formula; space group; method; energy above hull (E_hull) [meV per atom]; crystal binding energy relative to isolated atoms [eV/atom]; density of states at the Fermi level [per eV per atom]; bare Sommerfeld coefficient [mJ/(mol K²)]; ρ_calc [g/cm³]; formation energy with SOC [eV/atom]
TaNbGe (tantalum niobium germanide); Fmmm; r2SCAN; 90; 6.47; 0.63; 4.44; 11.36; -0.387
Cr-Mn-Pt compound CrMn₃Pt₁₂; P4/mmm; r2SCAN; 2; 5.55; 0.83; 31.2; 17.82; -0.448